First-principles data

r2SCAN run on RbNbO3 (I4/m) finished: volume of the unit cell (Z = 8) = 746.0 Å³
r2SCAN run on ordered Cd0.2Mg0.8S0.6Se0.4 (R3m, no. 160) finished: volume of the conventional unit cell (hexagonal axes) = 736.7 Å³, number of atoms in the cell = 30
PBEsol run on PtTe2 (P-3m1, no. 164) finished: conventional cell volume = 72.60 Å³, number of formula units Z = 1, volume per atom = 24.20 Å³
PBEsol run on InAlPBi (P3m1, no. 156) finished: unit cell volume (4 atoms) = 113.7 Å³
rev-vdW-DF2 run on ScBeCF (R-3m) finished: volume of the unit cell (hexagonal axes) = 252.0 Å³, number of atoms in the cell = 24, volume per atom = 10.50 Å³
r2SCAN run on BAl6As6Sb (R3m, no. 160) finished: cell volume V (hexagonal axes) = 946.7 Å³, number of formula units Z = 3
r2SCAN run on Hf15SiO32 (P1, no. 1) finished: volume of the conventional unit cell (48 atoms) = 533.8 Å³
optPBE-vdW run on Mg2LiAlTe4 (I-42m, no. 121) finished: cell volume (16 atoms) = 522.8 Å³
optB88-vdW run on rhombohedral Sm finished: cell volume (hexagonal axes, 9 atoms) = 295.6 Å³
PET-OMat-S (machine-learned potential) run on PbPdBN (P4/nmm, no. 129) finished: volume of the unit cell = 122.8 Å³, number of atoms in the cell = 8
r2SCAN run on Ca2AgAuP2 (C2/m, no. 12) finished: cell volume (Z = 4) = 499.4 Å³
LDA run on BaMgAu (P4/nmm, no. 129) (remark: doubtful: it relaxed to a cell whose proportions differ from the given one's by over 8%) finished: unit-cell volume (Z = 2) = 163.7 Å³, volume per atom = 27.28 Å³
PET-OMAD-S (machine-learned potential) run on Pb2Si3Ge5 (R3m, no. 160) finished: volume of the unit cell (hexagonal axes) = 750.0 Å³, number of formula units Z = 3, volume per atom = 25.00 Å³
PBE run on In4NSbAs2 (P1) finished: unit cell volume = 222.6 Å³, number of formula units Z = 1
LDA run on Ge2SeS (Pmc21, no. 26) finished: volume of the conventional unit cell = 162.6 Å³, number of formula units Z = 2, volume per atom = 20.32 Å³
PBE+D3(BJ) run on beta-In2Se3 (R-3m) finished: unit cell volume (hexagonal axes, Z = 3) = 371.5 Å³
TM run on AgH3NBr (P21/m, no. 11) finished: conventional cell volume = 157.6 Å³, number of atoms in the cell = 12
r2SCAN run on tetragonal TlSe (I4/mcm, no. 140) finished: unit-cell volume = 466.8 Å³, number of formula units Z = 8
r2SCAN+rVV10 run on K3Re2P4 (Cm, no. 8) finished: cell volume V (18 atoms) = 513.9 Å³
r2SCAN run on ScCoGe (Pnma, no. 62) finished: unit cell volume = 184.8 Å³, number of formula units Z = 4
PET-OMat-S (machine-learned potential) run on Ti3VO8 (Cm) finished: volume of the unit cell = 292.3 Å³, number of atoms in the cell = 24
MACE-MPA-0 (machine-learned potential) run on TaGeSi (Fdd2, no. 43) finished: conventional cell volume = 367.4 Å³, number of atoms in the cell = 24
r2SCAN run on DyNiP (P63/mmc) finished: cell volume (12 atoms) = 200.3 Å³, volume per atom = 16.69 Å³
PBE run on NaSeCN (Pnma, no. 62) finished: unit cell volume (Z = 4) = 350.2 Å³, volume per atom = 21.89 Å³
r2SCAN run on PbLuInS4 (Pnma, no. 62) finished: cell volume (28 atoms) = 643.4 Å³
PBEsol run on Ba2Mg2Sb3 (C2/m, no. 12) finished: cell volume = 931.6 Å³, number of atoms in the cell = 28, volume per atom = 33.27 Å³
WC run on Hg2Be4SeTe5 (P3m1, no. 156) finished: volume of the unit cell = 300.8 Å³, number of formula units Z = 1
r2SCAN run on Sc2GeTe (R-3m) finished: volume of the unit cell (hexagonal axes, Z = 3) = 280.7 Å³, volume per atom = 23.39 Å³
PBEsol run on Co5Ga6 (Immm, no. 71) finished: cell volume V (22 atoms) = 272.2 Å³
SOGGA run on Rb2K2Cd2SnSi (Amm2, no. 38) finished: cell volume V = 571.8 Å³, number of formula units Z = 2
PET-MAD-S 1.6 (machine-learned potential) run on Zr3N4 (Fd-3m) finished: cell volume V (56 atoms) = 758.9 Å³
r2SCAN+rVV10 run on Rb2AuBi (Cmcm, no. 63) finished: unit cell volume = 610.6 Å³, number of formula units Z = 4, volume per atom = 38.16 Å³